DFT results

compound, symmetry, functional, remark, electronic contribution to the thermal conductivity of the paramagnetic phase at 600 K (DMFT) [W/(m·K)]
Nd2CoS, Cmcm, r2SCAN+DMFT at 600 K with a fixed double counting, with mostly assumed scattering, 21.1